- Cu6SnTa6SiO22 [R-3], temperature: 300: DFT-HSE06 lattice thermal conductivity (LTC) along the highest-LTC direction, HSE06-BTE, 300 K 2.18 W/(m·K), directionally averaged lattice thermal conductivity κL of the isotopically pure crystal at 300 K from the HSE06 phonon BTE 1.74 W/(m·K), τ_4ph⁻¹/τ_tot⁻¹ for heat-carrying phonons at T = 300 K (HSE06, Boltzmann equation) 30.9 %, κ-weighted median phonon MFP (HSE06, BTE, 300 K) 3.8 nm, κL along a at 300 K (HSE06, BTE) 1.51 W/(m·K), lattice thermal conductivity along the b axis at 300 K from the Boltzmann transport equation with HSE06 1.51 W/(m·K)
- alpha-SnO [P4/nmm], temperature: 300: HSE06+D3 (remark: without scattering by electrons) lattice thermal conductivity (LTC) along the highest-LTC direction, HSE06-BTE, 300 K 11.76 W/(m·K), directionally averaged lattice thermal conductivity κL of the isotopically pure crystal at 300 K from the HSE06 phonon BTE 9.58 W/(m·K), κL along a at 300 K (HSE06, BTE) 11.76 W/(m·K), lattice thermal conductivity along the b axis at 300 K from the Boltzmann transport equation with HSE06 11.76 W/(m·K), κL along c at 300 K (HSE06, phonon BTE) 4.85 W/(m·K)
- Au3SbS3 [R3c], temperature: 300: DFT-HSE06 lattice thermal conductivity (LTC) along the highest-LTC direction, HSE06-BTE, 300 K 1.54 W/(m·K), directionally averaged lattice thermal conductivity κL of the isotopically pure crystal at 300 K from the HSE06 phonon BTE 1.28 W/(m·K), τ_4ph⁻¹/τ_tot⁻¹ for heat-carrying phonons at T = 300 K (HSE06, Boltzmann equation) 23.0 %, κ-weighted median phonon MFP (HSE06, BTE, 300 K) 17.0 nm, κL along a at 300 K (HSE06, BTE) 1.14 W/(m·K), lattice thermal conductivity along the b axis at 300 K from the Boltzmann transport equation with HSE06 1.14 W/(m·K)
- Bi₂Si₃O₉ [P6₃/m, no. 176]: DFT-HSE06 lattice thermal conductivity (LTC) along the highest-LTC direction, HSE06-BTE, 300 K 2.79 W/(m·K)
- Cu₂Nb₄O₁₁ [Cc, no. 9], temperature: 300: DFT-HSE06 lattice thermal conductivity (LTC) along the highest-LTC direction, HSE06-BTE, 300 K 2.68 W/(m·K), directionally averaged lattice thermal conductivity κL of the isotopically pure crystal at 300 K from the HSE06 phonon BTE 2.22 W/(m·K), τ_4ph⁻¹/τ_tot⁻¹ for heat-carrying phonons at T = 300 K (HSE06, Boltzmann equation) 11.2 %, κ-weighted median phonon MFP (HSE06, BTE, 300 K) 7.0 nm, κL along a at 300 K (HSE06, BTE) 1.81 W/(m·K), lattice thermal conductivity along the b axis at 300 K from the Boltzmann transport equation with HSE06 2.29 W/(m·K)
- YGaN₂ [Pmc2₁, no. 26]: DFT-HSE06 lattice thermal conductivity (LTC) along the highest-LTC direction, HSE06-BTE, 300 K 20.74 W/(m·K)
- IrP₃O₉ [P-1, no. 2]: DFT-HSE06 lattice thermal conductivity (LTC) along the highest-LTC direction, HSE06-BTE, 300 K 6.75 W/(m·K)
- KPt₂Se₃ [R-3m, no. 166]: DFT-HSE06 lattice thermal conductivity (LTC) along the highest-LTC direction, HSE06-BTE, 300 K 3.69 W/(m·K)
- delafossite LaCuO₂: DFT-HSE06 lattice thermal conductivity (LTC) along the highest-LTC direction, HSE06-BTE, 300 K 24.28 W/(m·K)
- LaCuO₃ [Pnma, no. 62], temperature: 300: DFT-HSE06 lattice thermal conductivity (LTC) along the highest-LTC direction, HSE06-BTE, 300 K 12.93 W/(m·K), directionally averaged lattice thermal conductivity κL of the isotopically pure crystal at 300 K from the HSE06 phonon BTE 8.55 W/(m·K), τ_4ph⁻¹/τ_tot⁻¹ for heat-carrying phonons at T = 300 K (HSE06, Boltzmann equation) 3.0 %, κ-weighted median phonon MFP (HSE06, BTE, 300 K) 39.2 nm, κL along a at 300 K (HSE06, BTE) 5.21 W/(m·K), lattice thermal conductivity along the b axis at 300 K from the Boltzmann transport equation with HSE06 12.93 W/(m·K)
- AlRhO₃ [R3m, no. 160], temperature: 300: DFT-HSE06 lattice thermal conductivity (LTC) along the highest-LTC direction, HSE06-BTE, 300 K 118.01 W/(m·K), directionally averaged lattice thermal conductivity κL of the isotopically pure crystal at 300 K from the HSE06 phonon BTE 94.58 W/(m·K), τ_4ph⁻¹/τ_tot⁻¹ for heat-carrying phonons at T = 300 K (HSE06, Boltzmann equation) 2.1 %, κ-weighted median phonon MFP (HSE06, BTE, 300 K) 119.4 nm, κL along a at 300 K (HSE06, BTE) 118.01 W/(m·K), lattice thermal conductivity along the b axis at 300 K from the Boltzmann transport equation with HSE06 118.01 W/(m·K)
- CuIn₃Se₅ [P1, no. 1]: DFT-HSE06 lattice thermal conductivity (LTC) along the highest-LTC direction, HSE06-BTE, 300 K 3.32 W/(m·K)